Calculated properties

Task: estimate the r2SCAN result for Ag9AlS6 [P1, No. 1].
Answer: least Grüneisen parameter of a zone-centre line above 50 cm⁻¹ 0.72, highest zone-centre line's Grüneisen parameter 0.94, highest zone-centre line's slope with pressure 6.76 cm⁻¹ per GPa, highest vibration at Γ, without the longitudinal shift 453 cm⁻¹, highest Raman-active line's slope with pressure 6.76 cm⁻¹ per GPa and bulk modulus under hydrostatic pressure 63 GPa